Computed values

Crystal; Space group; Method; Result
monoclinic Tl₃Ce₂YS₆; C2/m; r²SCAN+rVV10; "occupation n_4d per Y atom 1.7; occupation n_3p per S atom 4.7; occupied S 3p band centre relative to the VBM -3.26 eV"
TlUSbO6; Imma; r2SCAN; "occupation n_5f per U atom 2.4; occupied U 5f band centre relative to the VBM -2.01 eV; occupation n_5s per Sb atom 0.7; occupied Sb 5s band centre relative to the VBM -8.00 eV; occupation n_5p per Sb atom 1.0; occupied Sb 5p band centre relative to the VBM -4.60 eV"
triclinic C₄₀H₃₄N₄; P1̄; r²SCAN+rVV10; "occupation n_2p per C atom 2.8; occupied C 2p band centre relative to the VBM -5.16 eV; occupation n_1s per H atom 0.7; occupied H 1s band centre relative to the VBM -6.24 eV; occupation n_2p per N atom 3.6; occupied N 2p band centre relative to the VBM -5.03 eV"
orthorhombic Mn₂SnO₄ (manganese orthostannate); Pbam; r²SCAN+U; "occupation n_3d per Mn atom 5.2; occupied Mn 3d band centre relative to the VBM -3.05 eV; occupation n_5s per Sn atom 0.6; occupied Sn 5s band centre relative to the VBM -7.83 eV; occupation n_5p per Sn atom 0.9; occupied Sn 5p band centre relative to the VBM -5.47 eV"
monoclinic Sr₂VF₇; P2₁/c; r²SCAN+U; "occupation n_3d per V atom 2.9; occupied V 3d band centre relative to the VBM -2.15 eV; occupation n_2p per F atom 5.7; occupied F 2p band centre relative to the VBM -4.20 eV"
NiIr2Pd; R-3m; r2SCAN; "occupation n_3d per Ni atom 8.7; occupied Ni 3d band center relative to the Fermi level -2.16 eV; occupation n_5d per Ir atom 7.9; occupied Ir 5d band center relative to the Fermi level -3.49 eV; occupation n_4d per Pd atom 9.2; occupied Pd 4d band center relative to the Fermi level -3.23 eV"
LaAg3Ga2; Cmmm; r2SCAN; "occupation n_4s per Ga atom 1.2; occupied Ga 4s band center relative to the Fermi level -6.64 eV; occupation n_4p per Ga atom 2.5; occupied Ga 4p band center relative to the Fermi level -3.00 eV"
tetragonal La₂Rh₄ZnAs₃; P4̄m2; r2SCAN; "occupation n_5d per La atom 2.2; occupied La 5d band center relative to the Fermi level -2.85 eV; occupation n_4f per La atom 0.2; occupied La 4f band center relative to the Fermi level -2.01 eV; occupation n_4d per Rh atom 8.4; occupied Rh 4d band center relative to the Fermi level -2.84 eV"
monoclinic Sc₈Fe₂Al; C2/m; r2SCAN; "occupation n_3d per Sc atom 1.9; occupied Sc 3d band center relative to the Fermi level -1.37 eV; occupation n_3d per Fe atom 6.9; occupied Fe 3d band center relative to the Fermi level -2.01 eV; occupation n_3p per Al atom 3.0; occupied Al 3p band center relative to the Fermi level -1.78 eV"
monoclinic C₂H₅NaO₆P₂Zn; P2₁/c; r²SCAN+rVV10; "occupation n_3p per P atom 1.3; occupied P 3p band centre relative to the VBM -4.90 eV; occupation n_2p per O atom 5.1; occupied O 2p band centre relative to the VBM -2.60 eV"
cubic EuCrAmSnO₆; F4̄3m; r²SCAN+U; "occupation n_6d per Am atom 1.0; occupied Am 6d band center relative to the Fermi level -4.45 eV; occupation n_5f per Am atom 6.5; occupied Am 5f band center relative to the Fermi level -0.76 eV; occupation n_5s per Sn atom 0.5; occupied Sn 5s band center relative to the Fermi level -8.64 eV"
orthorhombic Sc₂Ni₂Sn₃; Cmcm; r2SCAN; "occupation n_5p per Sn atom 3.0; occupied Sn 5p band center relative to the Fermi level -3.02 eV"